Simulation summary

Crystal  Symmetry  Method  Magnetic moment [μB per atom]
Ba2OsP2  I4/mmm  DFT (r2SCAN)  0.07
CoAl2TeO8  Cmmm  LAK  0.08
Ta7Fe9Sb8  P-42m  DFT (r2SCAN)  0.12
FeCo5Ga2  P4/mmm  revTPSS  1.15
LiFeZr2O6  R3  WC  0.50
NaMnBi  P4/nmm  hybrid DFT (HSE06)  0.00
La2MgRuO6  R-3  DFT (r2SCAN)  0.20
Mn9Si7N16  P-4  DFT (r2SCAN)  0.09